Calculated properties

Sm₃RuO₇ in No. 38 by r2SCAN => mean phonon frequency (Sm) 135 cm-1, mean phonon frequency (Ru) 264 cm-1, mean phonon frequency (O) 410 cm-1
ordered ZnSn₀.₅Si₀.₅As₂ in No. 121 by r2SCAN => mean phonon frequency (Zn) 153 cm-1, mean phonon frequency (Sn) 134 cm-1, mean phonon frequency (Si) 330 cm-1, mean phonon frequency (As) 178 cm-1